Crystal; Space group; Theory; Unit cell volume [Å³]; Number of formula units Z; Volume per atom [Å³]
ScAlN2; I4_1/amd, No. 141; PBEsol; 158.4; 4; 9.900